Computed values

Tb₃Si₂O₆Cl₅ in C2/m was studied in r2SCAN, where its shear modulus equals 30.1 GPa, its Young's modulus (Y) equals 77.2 GPa, its Poisson ratio equals 0.28, its calculated density equals 4.27 g/cm3, its B equals 57.0 GPa and its universal anisotropy factor AU equals 1.4.
Within r2SCAN, Cu2GeSiAs4 in I-4 is found to have a shear modulus of 19.4 GPa, a Young's modulus (Y) of 53.9 GPa, a Poisson ratio of 0.39, a calculated density of 5.26 g/cm3, a B of 79.0 GPa and a universal anisotropy factor AU of 2.3.